Computed values

* tetragonal PtPd₈ in I4/mmm: SOGGA11 density of states within about 0.2 eV of the Fermi level 2.188 states/eV per atom
* trigonal Al₃NPAs in P3m1, +2% uniaxial strain along [1-100], other dimensions held: r2SCAN meta-GGA (remark: without LO-TO splitting) highest zone-center phonon 711 cm-1
* orthorhombic BiCd₂O₂(AsO₄) in Cmc2₁: r2SCAN meta-GGA electron Frohlich coupling 3.35, electron polaron binding 153 meV, electron polaron mass 2.2 m_e, hole Frohlich coupling 6.49, mean longitudinal polar phonon 44 meV
* Hf3TiN4 in R-3m: r2SCAN meta-GGA shear modulus 175 GPa, Young's modulus 433 GPa